Computed values

We ran GGA-PBE on LiEuAs (space group Pnma) and found that its net moment is 2.33 μB/atom.
When CsBiTe2 (space group R-3m) is calculated with GGA-PBE, the volume is 42.2 Å³/atom.
When uranyl bromide (space group C2/m) is calculated with r2SCAN+U, the density is 3.53 g/cm³ and the energy above competing phases is 54 meV/atom.
We ran VASP (PBEsol with hybrid band edges) on GaAs with 10^17.2 zinc dopant atoms per cubic centimetre, synthesized at 550 °C with the anion share set to 0.3 and found that its log10 of the holes per cm³ is 17.17, its acceptor level is 0.0223 eV and its supersaturation is -0.568 eV.
We ran r2SCAN+rVV10 on CaCrN2 (space group R-3m) and found that its volume is 10.8 Å³/atom.
When a freestanding sheet of BiSbSeTe2 (space group R3m) (1 layer) is calculated with PBE+D3(BJ), the cleavage energy is 0.44 J/m2.
We ran r2SCAN+rVV10 on NaTh2S6 (space group Pmm2) and found that its density is 4.94 g/cm³, its cohesive energy is 5.33 eV/atom and its states at Fermi level is 0.059 per eV per atom.
When RbNaMg2F6 (space group R3) is calculated with r²SCAN, the density is 3.57 g/cm³ and the cohesive energy is 4.54 eV/atom.
We ran r²SCAN on HfTa10O25 (space group P-4m2) (remark: the magnetic order is undecided) and found that its net moment is 0.01 μB/atom.
We ran GGA-PBEsol on rh-indium sesquioxide (remark: doubtful) and found that its static permittivity is 12.9.
When K4Li4TeS3 (space group I4mm) is calculated with GGA-PBEsol, the energy of formation is -1.18 eV/atom.
When InAlCl4 (space group Pnma) is calculated with r2SCAN+rVV10, the density is 2.78 g/cm³, the energy above competing phases is -34 meV/atom and the cohesive energy is 3.55 eV/atom.
We ran r²SCAN on yttrium monoselenide (space group R3m) and found that its net moment is 0.00 μB/atom.
We ran VASP (PBEsol with hybrid band edges) on GaSb with 10^19.18 beryllium dopant atoms per cubic centimetre, synthesized at 400 °C with the anion share set to 0.4 and found that its log10 of the holes per cm³ is 19.18, its log10 of the compensating charge per cm³ is 13.9 and its supersaturation is -0.00339 eV.
When HfPtSi (space group F-43m) (-1.2% biaxial strain in the (001) plane) is calculated with GGA-PBEsol, the hole mass (harmonic mean over directions) is 0.432 m_e, the shear modulus (Hill average) is 71.86 GPa, the Young's modulus (Hill average) is 190.6 GPa, the energy relative to the unstrained cell is 3.875 meV/atom and the mean in-plane stress, positive in tension is -2.776 GPa.
We ran a relaxation time of 10 fs in r2SCAN on SrNdON (space group P4/mmm) (temperature: 600, doping: 20) and found that its peak power factor with electrons at 600 K for 10 fs is 23.6 μW/(cm K²) and its peak power factor with holes at 600 K for 10 fs is 39.3 μW/(cm K²).
When TiNbCu2 (space group Pmmm) is calculated with PET-OMat-S (machine-learned potential), the lowest optical phonon at the zone centre (negative if imaginary) is 115.4 cm⁻¹.
When Mo3ZrN4 (space group P-6m2) is calculated with r²SCAN, the density of states within about 0.2 eV of the Fermi level is 0.410 states/eV per atom, the shear modulus (Hill average) is 145.1 GPa, the Young's modulus (Hill average) is 378.6 GPa, the elastic constant C11 is 554.1 GPa, the elastic constant C12 is 212.7 GPa and the elastic constant C13 is 207.4 GPa.
When rock-salt lanthanum monotelluride (space group Fm-3m) is calculated with LDA, the density of states within about 0.2 eV of the Fermi level is 0.675 states/eV per atom, the mean Fermi velocity is 6.539 10⁵ m/s, the shear modulus (Hill average) is 24.47 GPa, the Young's modulus (Hill average) is 65.36 GPa, the elastic constant C11 is 172.6 GPa and the elastic constant C12 is 13.17 GPa.
We ran rev-vdW-DF2 on rock-salt strontium telluride and found that its Poisson's ratio (Hill average) is 0.238, its longitudinal speed of sound in a polycrystal is 3.645 km/s, its transverse speed of sound in a polycrystal is 2.138 km/s and its elastic Debye temperature is 211.0 K.
We ran r2SCAN+rVV10 on IrTcCl6 (space group P-31m) and found that its largest atomic moment is 1.35 μB, its magnetisation is 0.00 T and its lead of parallel spins over the best other order is -37 meV per magnetic atom.
When WGeSi(110) (space group I4mm) (9.2 Å film) is calculated with PW91, the calculated band gap is 0.00 eV.
When AlWCN (space group P3m1) is calculated with GGA-PBEsol, the elastic constant C13 is 130.1 GPa, the elastic constant C33 is 441.7 GPa, the elastic constant C44 is 31.99 GPa, the Drude plasma energy (mean over directions) is 3.055 eV, the Drude plasma energy (in the basal plane) is 3.054 eV and the Drude plasma energy (along c) is 3.056 eV.
When bcc chromium metal (at 8 GPa) is calculated with GGA-PBEsol, the bulk modulus is 318 GPa. In experiments on Cr (Im-3m) at ambient pressure, the bulk modulus is 160.1 GPa (293 K).
When GdCoO3 (space group Pnma) is calculated with r²SCAN, the net moment is 1.40 μB/atom.
When ScCuSn (space group F-43m) is calculated with GGA-PBEsol, the density is 6.487 g/cm³, the mean distance to the nearest neighbour is 2.663 Å, the lattice constant a is 6.150 Å and the mean distance from the Cu site to its 8 nearest neighbours is 2.663 Å.
When BeAlBO4 (space group R3) is calculated with HSE06, the calculated band gap is 7.72 eV.
We ran r²SCAN on YZrO2N (space group P63cm) and found that its density is 5.39 g/cm³, its energy above competing phases is -21 meV/atom and its cohesive energy is 7.22 eV/atom.
We ran GGA-PBE on Li6Rh3Si (space group P-6m2) and found that its energy of formation is -0.24 eV/atom.
We ran r²SCAN on Ba5PdCdPb (space group Fmmm) and found that its density is 5.60 g/cm³, its energy above competing phases is 45 meV/atom, its cohesive energy is 2.76 eV/atom and its states at Fermi level is 0.70 per eV per atom.
We ran LDA on TiAlN2 (space group P4/mmm) and found that its lowest optical phonon at the zone centre (negative if imaginary) is 288.7 cm⁻¹.
When U4C3As2 (space group C2/m) is calculated with r²SCAN, the largest atomic moment is 1.96 μB, the magnetisation is 0.00 T, the size of the spin polarisation at Fermi level is 0.0 % and the lead of parallel spins over the best other order is -18 meV per magnetic atom.